Computed values

Fe3Ni2Si3 (space group P63/mcm), (10-12) surface
functional: r²SCAN
remark: on (10−12), O next to Si, H to Ni
barrier to splitting gaseous H2O in r2SCAN: 0.16 eV
barrier to splitting adsorbed H2O in r2SCAN: 0.60 eV
transition-state energy for splitting H2O in r2SCAN: 0.16 eV
energy of H2O's fragments side by side in r2SCAN: -1.34 eV